Simulation summary

compound	symmetry	system	functional	remark	result
Hf7ZrO16	P-1	interstitial Hf	DD-RSH-CAM	further charges may be stable	transition level above valence band (+4/+3) 4.00 eV; transition level below conduction band (+4/+3) 2.70 eV; transition level above valence band (+3/+2) 4.72 eV; transition level below conduction band (+3/+2) 1.99 eV; transition level above valence band (+2/+1) 5.02 eV; transition level below conduction band (+2/+1) 1.68 eV
ZnAl2Te4	I-4	Te on Zn's site	DD-RSH-CAM	-	transition level above valence band (-1/-2) 1.69 eV; transition level below conduction band (-1/-2) 1.01 eV
RbNaZn2P2	P-3m1	Zn on Na's site	DD-RSH-CAM	-	transition level above valence band (+1/0) 1.27 eV; transition level below conduction band (+1/0) 0.55 eV; transition level above valence band (0/-1) 1.28 eV; transition level below conduction band (0/-1) 0.54 eV
O$_{25}$Ta$_{9}$V	I-4, tetragonal	antisite vanadium on the tantalum sublattice, Wyckoff site 8g, x = 0.12, y = 0.68, z = 1.0	r2SCAN with HSE06 band edges	-	transition level above valence band (0/-1) 2.62 eV; transition level below conduction band (0/-1) 1.43 eV; transition level above valence band (-1/-2) 3.27 eV; transition level below conduction band (-1/-2) 0.77 eV
CdCu$_{2}$Se$_{3}$SiTe	Cm, monoclinic	In$_{\mathrm{Cd}}$ center	DD-RSH-CAM	-	transition level above valence band (+1/0) 1.44 eV; transition level below conduction band (+1/0) 0.34 eV; transition level above valence band (0/-1) 1.62 eV; transition level below conduction band (0/-1) 0.16 eV
BaB2Se6	Cmce	As on Se's site, site 16g at 0.21 0.19 0.59	HSE	-	transition level above valence band (+1/0) 0.84 eV; transition level below conduction band (+1/0) 1.87 eV; transition level above valence band (0/-1) 1.23 eV; transition level below conduction band (0/-1) 1.48 eV
FO$_{17}$Pr$_{5}$Se$_{3}$Si$_{2}$	P-1, triclinic	V$_{\mathrm{Pr}}$ center, 2i site at (0.35, 0.47, 0.26)	r2SCAN with HSE06 band edges	further charges may be stable; 4f levels left out	transition level above valence band (+3/+1) 0.22 eV; transition level below conduction band (+3/+1) 5.37 eV; transition level above valence band (+1/-1) 0.94 eV; transition level below conduction band (+1/-1) 4.64 eV; transition level above valence band (-2/-3) 2.23 eV; transition level below conduction band (-2/-3) 3.36 eV
Cd$_{2}$HgS$_{3}$	Cmc2$_{1}$, orthorhombic	Hg$_{\mathrm{Cd}}$ center	DD-RSH-CAM	further charges may be stable	transition level above valence band (+2/0) 0.21 eV; transition level below conduction band (+2/0) 1.85 eV